First-principles data

Compound, Space group, Theory, Intraband plasma frequency [eV], r.m.s. Fermi speed [×10⁵ m/s], ρλ [×10⁻¹⁶ Ω m²], "ωp,min [eV]", Maximum plasma energy ħω_p [eV], Product of bulk resistivity and mean free path (ρ0λ) along the optimal axis [×10⁻¹⁶ Ω m²]
DyRhIn, "P-62m, No. 189", r²SCAN, 3.42, 4.05, 18.3, 2.91, 4.25, 12.0
SrMnIrAs₂, "I-4m2, No. 119", r²SCAN, 2.49, 3.30, 27.9, 2.08, 2.66, 24.4
SrAu₂Zn₆, "P4/mmm, No. 123", r²SCAN, 6.93, 11.1, 11.9, 5.33, 7.60, 9.80
WRu₄Al₃, "I4/mmm, No. 139", r²SCAN, 4.01, 5.68, 18.9, 3.31, 4.32, 17.7
Cr₅As, "C2/m, No. 12", r²SCAN, 3.70, 4.89, 17.8, 1.16, 5.47, 8.19
ZrHg, "P4/mmm, No. 123", r²SCAN, 4.02, 5.01, 16.9, 3.53, 4.25, 14.8
Li₂YbNb₂O₇, "Imm2, No. 44", r²SCAN, 1.75, 1.44, 59.4, 0.02, 2.21, 38.9
Y₂InC, "P6₃/mmc, No. 194", r²SCAN, 3.29, 3.78, 28.9, 0.65, 4.01, 20.8
Y3Au4Si4, Immm, r²SCAN, 3.54, 5.47, 23.0, 2.10, 4.18, 17.2
Sr₂Rh₃IrSn₄, "P-4m2, No. 115", r²SCAN, 3.61, 4.86, 19.5, 2.20, 4.14, 14.8
ScCo4Al8, I4/mmm, r²SCAN, 2.87, 2.87, 18.7, 2.67, 2.97, 18.0
SrCa₃Pt, "Cmmm, No. 65", r²SCAN, 2.28, 3.30, 33.6, 2.15, 2.42, 30.8
Y₅Ir₃, "P6₃/mcm, No. 193", r²SCAN, 2.07, 2.63, 32.7, 1.98, 2.23, 26.9
Lu₅Si₃C, "P6₃/mcm, No. 193", r²SCAN, 2.35, 2.66, 26.6, 1.53, 3.44, 14.4
Y5CSe4, I4/mmm, r²SCAN, 3.95, 6.39, 20.7, 1.78, 4.67, 15.1
Hf₂Zr, "Cmcm, No. 63", r²SCAN, 3.82, 4.54, 16.1, 3.12, 4.33, 11.7